When CaCu3SiGe3O12 in R-3 is calculated with DFT-PBEsol, the unit cell volume (hexagonal axes, 60 atoms) is 550.9 Å³ and the volume per atom is 9.181 Å³.
We ran PET-OMAD-S (machine-learned potential) on cubic perovskite CsCdF3 in Pm-3m and found that its unit cell volume (5 atoms) is 88.98 Å³.